Formula	Symmetry	Case	Method	Remark	Result	experiment
hematite (Fe₂O₃)	-	under 10 GPa	HLE17	doubtful: the result may owe much to the strain of another method's geometry	magnetic moment 1.9 μB per atom	Fe2O3 (α (hematite), R-3c) at ambient pressure: saturation moment per atom = 0.002 μB (in a saturating field, along perpendicular to [111], weak ferromagnetic moment of canted antiferromagnet)
CdZnSSe	Pmn2₁	(100) surface, 4.0 Å thin film	DFT (PBEsol)	-	surface energy 0.3 J/m²	-